## Ba2GePd4Sb3 [P-4m2]
DFT (r2SCAN) results
interband ε2 (3 eV): 6.5
interband ε2 (5 eV): 7.1

## FeO6RhSr2 [Fm-3m]
r2SCAN+U results
interband ε2 (0.5 eV): 1.8
interband ε2 (0.75 eV): 0.45
interband ε2 (1 eV): 0.78
interband ε2 (1.25 eV): 1.8
interband ε2 (1.5 eV): 5.9
interband ε2 (2 eV): 3.7

## AlLa2Si2 [P4/mbm]
DFT (r2SCAN) results
interband ε2 (0.5 eV): 27
interband ε2 (0.75 eV): 24
interband ε2 (1 eV): 21
interband ε2 (1.25 eV): 22
interband ε2 (1.5 eV): 29
interband ε2 (2 eV): 27

## Na2MgCrH6 [P4/mmm]
DFT (r2SCAN) results
interband ε2 (3 eV): 0.61
interband ε2 (5 eV): 3.7